First-principles data

Within r2SCAN+rVV10, C2H20CdN6O12S2 [P-1] is found to have a main component V_zz of the EFG tensor at Cd of -2.54 ×10²¹ V/m², a η_Q(Cd) of 0.38, a main component V_zz of the EFG tensor at C of 2.87 ×10²¹ V/m², a η_Q(C) of 0.04, a main component V_zz of the EFG tensor at S of -0.78 ×10²¹ V/m² and a η_Q(S) of 0.95.

Within r²SCAN, rhombohedral Sc4AgGa2Al [R-3m, #166] is found to have a main component V_zz of the EFG tensor at Ag of 0.57 ×10²¹ V/m², a η_Q(Ag) of 0.00, a main component V_zz of the EFG tensor at Ga of 0.66 ×10²¹ V/m², a η_Q(Ga) of 0.00, a Ga quadrupolar coupling constant C_Q (absolute value) of 2.74 MHz and a highest NQR transition frequency for Ga of 1.37 MHz.

Within r²SCAN, orthorhombic Ca6Pt5Ag [Cmmm, #65] is found to have a main component V_zz of the EFG tensor at Ag of 1.02 ×10²¹ V/m².

Ti3Fe4P4 [Immm] was studied in r²SCAN, where its main component V_zz of the EFG tensor at Fe equals -1.30 ×10²¹ V/m² and its η_Q(Fe) equals 0.93.

orthorhombic Ba4Au3Ge [Pmm2, #25] was studied in r²SCAN, where its main component V_zz of the EFG tensor at Ge equals -11.1 ×10²¹ V/m², its η_Q(Ge) equals 0.10, its Ge quadrupolar coupling constant C_Q (absolute value) equals 52.8 MHz and its highest NQR transition frequency for Ge equals 8.80 MHz.

orthorhombic Ca3Pd2Zn [Pnma, #62] was studied in r²SCAN, where its main component V_zz of the EFG tensor at Zn equals 7.20 ×10²¹ V/m², its η_Q(Zn) equals 0.04, its Zn quadrupolar coupling constant C_Q (absolute value) equals 21.2 MHz and its highest NQR transition frequency for Zn equals 6.37 MHz.

Within r2SCAN+rVV10, rhombohedral NaCu2SbCl6 [R-3, #148] is found to have a main component V_zz of the EFG tensor at Cl of -10.2 ×10²¹ V/m², a η_Q(Cl) of 0.95, a Cl quadrupolar coupling constant C_Q (absolute value) of 20.1 MHz and a highest NQR transition frequency for Cl of 11.5 MHz.

cubic CaUF6 [Fm-3m, #225] was studied in r2SCAN+U, where its main component V_zz of the EFG tensor at Ca equals -0.128 ×10²¹ V/m², its η_Q(Ca) equals 0.00, its Ca quadrupolar coupling constant C_Q (absolute value) equals 0.126 MHz, its highest NQR transition frequency for Ca equals 0.027 MHz, its main component V_zz of the EFG tensor at F equals 3.65 ×10²¹ V/m² and its η_Q(F) equals 0.12.

tetragonal Gd2Cu2O2TeS [P4mm, #99] was studied in r²SCAN, where its main component V_zz of the EFG tensor at Cu equals 1.82 ×10²¹ V/m², its η_Q(Cu) equals 0.58, its Cu quadrupolar coupling constant C_Q (absolute value) equals 9.66 MHz, its highest NQR transition frequency for Cu equals 5.10 MHz, its main component V_zz of the EFG tensor at O equals 0.70 ×10²¹ V/m² and its η_Q(O) equals 0.89.

Within r²SCAN, tetragonal AcZn2VN4 [I-42m, #121] is found to have a main component V_zz of the EFG tensor at V of -4.34 ×10²¹ V/m², a η_Q(V) of 0.00, a V quadrupolar coupling constant C_Q (absolute value) of 5.45 MHz, a highest NQR transition frequency for V of 1.17 MHz, a main component V_zz of the EFG tensor at N of 3.48 ×10²¹ V/m² and a η_Q(N) of 0.64.

cubic Ta4Ni2N [Fd-3m, #227] was studied in r²SCAN, where its main component V_zz of the EFG tensor at Ni equals -3.62 ×10²¹ V/m², its η_Q(Ni) equals 0.00, its Ni quadrupolar coupling constant C_Q (absolute value) equals 14.2 MHz, its highest NQR transition frequency for Ni equals 7.08 MHz, its main component V_zz of the EFG tensor at N equals 0.17 ×10²¹ V/m² and its η_Q(N) equals 0.00.

antiperovskite Mn3AgN was studied in r²SCAN, where its main component V_zz of the EFG tensor at Mn equals -4.83 ×10²¹ V/m², its η_Q(Mn) equals 0.00, its Mn quadrupolar coupling constant C_Q (absolute value) equals 38.6 MHz, its highest NQR transition frequency for Mn equals 11.6 MHz, its main component V_zz of the EFG tensor at Ag equals 0.00 ×10²¹ V/m² and its main component V_zz of the EFG tensor at N equals 0.00 ×10²¹ V/m².

Within r²SCAN, Ca2AgFeO3Se [P4/nmm] is found to have a main component V_zz of the EFG tensor at Ag of -2.03 ×10²¹ V/m², a η_Q(Ag) of 0.00, a main component V_zz of the EFG tensor at Fe of 2.92 ×10²¹ V/m², a η_Q(Fe) of 0.00, a main component V_zz of the EFG tensor at Se of 19.1 ×10²¹ V/m² and a η_Q(Se) of 0.00.

Within r²SCAN, HfRhAs [Pnma] is found to have a main component V_zz of the EFG tensor at Hf of -9.26 ×10²¹ V/m², a η_Q(Hf) of 0.08, a Hf quadrupolar coupling constant C_Q (absolute value) of 754 MHz and a highest NQR transition frequency for Hf of 162 MHz.

tetragonal Ca2In9Sn [P4/mmm, #123] was studied in r²SCAN, where its main component V_zz of the EFG tensor at Sn equals 4.94 ×10²¹ V/m² and its η_Q(Sn) equals 0.00.

Within r²SCAN, tetragonal MgTa4Rh5 [P4/mmm, #123] is found to have a main component V_zz of the EFG tensor at Mg of 0.03 ×10²¹ V/m².